* Ba$_2$Sr$_2$ZrW$_3$O$_6$N$_6$ (#38): r²SCAN+rVV10 unit cell volume (Z = 2) 546.8 Å³
* Ag$_2$GeTe$_3$ (#36): PBE0 cell volume (24 atoms) 756.5 Å³, volume per atom 31.52 Å³
* AgAl$_2$AsSe$_2$ (#119): r²SCAN+rVV10 unit cell volume 285.5 Å³, number of atoms in the cell 12, volume per atom 23.79 Å³
* intermetallic Sc$_5$Pd$_2$ (#66): r2SCAN cell volume V (Z = 4) 582.7 Å³
* intermetallic VTaFe$_4$ (#216): PBEsol (remark: doubtful) unit cell volume 284.9 Å³, number of atoms in the cell 24
* Zr36Al17SiC18 (P-6m2): r2SCAN conventional cell volume (72 atoms) 1247 Å³
* HfZrGe$_2$O$_8$ (#82): PBEsol unit cell volume 249.0 Å³, number of formula units Z 2
* intermetallic MgZrPd$_2$ (#194): r2SCAN volume of the conventional unit cell (8 atoms) 142.9 Å³
* C$_{17}$H$_{15}$NO$_4$ (#1): r²SCAN+rVV10 volume of the unit cell (Z = 1) 338.6 Å³, volume per atom 9.150 Å³
* intermetallic Ca$_3$Ag (#187): HSE06 unit cell volume (Z = 1) 148.7 Å³
* monoclinic barium bismuthate (#12): r2SCAN unit-cell volume 332.3 Å³, number of atoms in the cell 20
* Pb$_3$HgSe$_4$ (lead mercury selenide) (#123): PBEsol volume of the unit cell (Z = 1) 216.3 Å³, volume per atom 27.04 Å³